[r2SCAN+rVV10] 3R-NbSe2: constant-volume heat capacity at 50 K = 18.3 J/(mol K), constant-volume heat capacity at 100 K = 45.0 J/(mol K), constant-volume heat capacity at 200 K = 64.8 J/(mol K), constant-volume heat capacity at 298 K = 69.9 J/(mol K), constant-volume heat capacity at 600 K = 73.5 J/(mol K), constant-volume heat capacity at 1000 K = 74.4 J/(mol K); vs observed: NbSe2 (P63/mmc): heat capacity = 73.52 J/(mol K) (298.15 K)